Calculated properties

YZn2Ga (space group Amm2); r²SCAN; unit cell volume 291.0 Å³; number of formula units Z 4
Cd$_{3}$Sc$_{2}$O$_{6}$ (space group R3m, rhombohedral); LDA; conventional cell volume (hexagonal axes, Z = 3) 453.0 Å³; volume per atom 13.73 Å³
TiPdNiSn (space group F-43m, cubic); OFR2; cell volume (16 atoms) 242.3 Å³
Ca$_{2}$MgNSb (space group P4/mmm, tetragonal); SevenNet-0 (machine-learned potential); volume of the conventional unit cell 105.0 Å³; number of formula units Z 1
NaNi$_{2}$AlO$_{6}$ (space group P2/m, monoclinic); r2SCAN+U+rVV10; cell volume V (40 atoms) 435.6 Å³; volume per atom 10.89 Å³
C14 YOs$_{2}$ (space group P6$_{3}$/mmc, hexagonal); r²SCAN; conventional cell volume (Z = 4) 214.7 Å³
B$_{4}$AsBi$_{3}$ (space group I-42m, tetragonal); vdW-DF3-opt2; cell volume (Z = 2) 300.0 Å³
Ti$_{7}$W$_{6}$O$_{30}$ (space group P3, trigonal); PBEsol; volume of the conventional unit cell 531.0 Å³; number of formula units Z 1